Computed values

formula	space group	method	result
Pt2CrSe6	C2/m	r2SCAN+rVV10	mean on site force constant (Pt) 269 N/m; mean on site force constant (Cr) 139 N/m; mean on site force constant (Se) 135 N/m
orthorhombic FeTeS	Pmn21	DFT (r2SCAN)	mean on site force constant (Fe) 222 N/m; mean on site force constant (Te) 211 N/m; mean on site force constant (S) 166 N/m